First-principles data

| Crystal | Symmetry | System | Functional | Remark | Energy of defect formation with the Fermi level at the gap centre [eV] |
|---|---|---|---|---|---|
| Cu₂HgGeSeS₃ | Cm, monoclinic | Ni(Cu) defect, in the growth that favours it most | r2SCAN with HSE06 band edges | - | 0.50 |
| Ba2ZnGe2O7 | P-421m | Li on Zn's site, in the growth that favours it most | r2SCAN with HSE06 band edges | - | 0.56 |
| gallium nitride (GaN) | - | V(N) defect, in the growth that favours it most | r2SCAN with HSE06 band edges | further charges may be stable | 1.65 |
| orthorhombic silicon diarsenide | - | N(As) defect, site 4g at 0.17 0.29 0, in the growth that favours it most | r2SCAN+rVV10 with HSE06 band edges | - | 1.53 |
| Bi₁₄O₁₆(SeO₄)₅ | C2, monoclinic | F(O) defect, site 4c at 0.23 0.22 0.31, in equilibrium with the phases into which the crystal would decompose | r2SCAN with HSE06 band edges | - | 0.27 |
| LaZn₃As₃ | Pnma, orthorhombic | O(As) defect, site 4c at 0.41 0.25 0.38, in the growth that favours it most | r2SCAN with HSE06 band edges | - | 1.78 |
| stannite-type CuZn₂InS₄ | - | Mg(Cu) defect, in the growth that favours it most | r2SCAN with HSE06 band edges | - | 0.22 |
| BaWTeO₅F₂ | P2₁/c, monoclinic | F(O) defect, site 4e at 0.41 0.25 0.99, in the growth that favours it most | r2SCAN with HSE06 band edges | further charges may be stable | 0.23 |
| CdSnF₆ | R-3, rhombohedral | V(Cd) defect, in the growth that favours it most | r2SCAN with HSE06 band edges | further charges may be stable | 1.93 |
| pentabismuth heptaoxide nitrate (Bi₅O₇(NO₃)) | P2₁/c, monoclinic | Mg(Bi) defect, site 4e at 0.3 0.56 0.41, in equilibrium with the phases into which the crystal would decompose | r2SCAN with HSE06 band edges | further charges may be stable | 0.75 |
| stannite Cu2HgGeS4 | I-42m | Hg vacancy, in the growth that favours it most | r2SCAN with HSE06 band edges | further charges may be stable | 1.12 |
| Mg₃Al₁₄O₂₄ | Cm, monoclinic | V(Al) defect, site 4b at 0.0 0.25 0.38, in the growth that favours it most | r2SCAN with HSE06 band edges | - | 1.34 |
| clinopyroxene zinc metasilicate | - | Zn(Si) defect, in the growth that favours it most | r2SCAN with HSE06 band edges | further charges may be stable | 2.44 |
| beta-Ge3N4 | - | Ce on Ge's site, in equilibrium with the phases into which the crystal would decompose | r2SCAN with HSE06 band edges | - | 2.65 |
| MgHf2O5 | Cmcm | interstitial Mg, in the growth that favours it most | r2SCAN with HSE06 band edges | further charges may be stable | -1.67 |
| CsHoCdTe₃ | Cmcm, orthorhombic | Ba(Cs) defect, in the growth that favours it most | r2SCAN+rVV10 with HSE06 band edges | - | 0.68 |